TeO3 (Pnna), hole transport by HSE06+SOC -> highest power factor over relaxation time (300 K) 9.8 ×10¹⁰ W/(m K² s), highest power factor over relaxation time (600 K) 22 ×10¹⁰ W/(m K² s), highest power factor over relaxation time (900 K) 26 ×10¹⁰ W/(m K² s)
vacancy-ordered double perovskite Cs2PtCl6, CB electrons by HSE06+SOC -> highest power factor over relaxation time (300 K) 10 ×10¹⁰ W/(m K² s), highest power factor over relaxation time (600 K) 24 ×10¹⁰ W/(m K² s), highest power factor over relaxation time (900 K) 32 ×10¹⁰ W/(m K² s)
Sr4LaO(BO3)3 (Cm), hole transport by HSE06+SOC -> highest power factor over relaxation time (300 K) 8.3 ×10¹⁰ W/(m K² s), highest power factor over relaxation time (600 K) 8.9 ×10¹⁰ W/(m K² s), highest power factor over relaxation time (900 K) 8.7 ×10¹⁰ W/(m K² s)
GeSbTe3 (R-3), electrons by r2SCAN+SOC (remark: The undoped crystal's own electrons and holes change the coefficient by 10 μV/K or more up to 10¹⁸ per cm³ at 600 K and up to 10¹⁹ at 900 K, and the second set's often at heavier doping and lower temperature too. Those values hang on the gap, and on giving electrons and holes the same relaxation time. r2SCAN usually makes a gap too narrow. HSE06 gives these bands a gap of 0.34 eV) -> highest power factor over relaxation time (300 K) 21 ×10¹⁰ W/(m K² s), highest power factor over relaxation time (600 K) 46 ×10¹⁰ W/(m K² s), highest power factor over relaxation time (900 K) 58 ×10¹⁰ W/(m K² s)
MoTe2 (P-6m2), hole transport by r2SCAN+SOC (remark: The undoped crystal's own electrons and holes change the coefficient by 10 μV/K or more up to 10¹⁹ per cm³ at 900 K, and the second set's often at heavier doping and lower temperature too. Those values hang on the gap, and on giving electrons and holes the same relaxation time. r2SCAN usually makes a gap too narrow. HSE06 gives these bands a gap of 1.17 eV) -> highest power factor over relaxation time (300 K) 9.4 ×10¹⁰ W/(m K² s), highest power factor over relaxation time (600 K) 27 ×10¹⁰ W/(m K² s), highest power factor over relaxation time (900 K) 46 ×10¹⁰ W/(m K² s)
YGaO3 (C2/c), hole transport by r2SCAN+SOC -> highest power factor over relaxation time (300 K) 8.0 ×10¹⁰ W/(m K² s), highest power factor over relaxation time (600 K) 15 ×10¹⁰ W/(m K² s), highest power factor over relaxation time (900 K) 17 ×10¹⁰ W/(m K² s)
LaYO2Se (P21/m), holes by HSE06+SOC -> highest power factor over relaxation time (300 K) 8.6 ×10¹⁰ W/(m K² s), highest power factor over relaxation time (600 K) 21 ×10¹⁰ W/(m K² s), highest power factor over relaxation time (900 K) 31 ×10¹⁰ W/(m K² s)
MgHfPt2Sb2 (I-42d), hole transport by r2SCAN+SOC (remark: The undoped crystal's own electrons and holes change the coefficient by 10 μV/K or more up to 10¹⁹ per cm³ at 300 K, up to 10¹⁹ at 600 K and up to 10²⁰ at 900 K, and the second set's often at heavier doping and lower temperature too. Those values hang on the gap, and on giving electrons and holes the same relaxation time. HSE06 gives these bands a gap of 0.07 eV) -> highest power factor over relaxation time (with a coefficient of at least 100 microvolt per K, 300 K) 3.6 ×10¹⁰ W/(m K² s), highest power factor over relaxation time (with a coefficient of at least 100 microvolt per K, 600 K) 15 ×10¹⁰ W/(m K² s), highest power factor over relaxation time (with a coefficient of at least 100 microvolt per K, 900 K) 34 ×10¹⁰ W/(m K² s)